1. CsNiCl3 (cesium nickel chloride) (P63/mmc): PET-OMat-S (machine-learned potential) cell volume V 277.4 Å³, number of formula units Z 2
2. Na6Cu9(PO4)8 (P-1): r2SCAN+U cell volume (55 atoms) 625.9 Å³, volume per atom 11.38 Å³